Calculated properties

Al6Ga30N36:Mg; HSE06 multiphonon capture (equal parabolas, linear coupling) plus radiative capture; log10 of the hole-capture rate coefficient: -4.14 cm³/s